Computed values

DFT-PBEsol gives BiSbS2O6F2 (Pm) (remark: doubtful) an angle β between the conventional lattice vectors a and c of 90.75 °.